DFT results

wurtzite-stannite Ag<sub>2</sub>ZnSiS<sub>4</sub>, electron self-trapping by r²SCAN (remark: no self-trapped carrier was found) -> self-trapping energy 0.00 eV
NaFeP (P4/nmm), (100) surface, 11.3 Å film by r²SCAN (remark: doubtful) -> E<sub>surf</sub> 0.6 J/m2